Simulation summary

Y₃Si₄ in Cmcm, (0 1 0)-oriented surface, 2 Si termination above Y; r²SCAN; work function φ 3.52 eV
Rb₆Au₂Se in Immm, (1 2 3)-oriented surface; r2SCAN+rVV10; work function φ 2.09 eV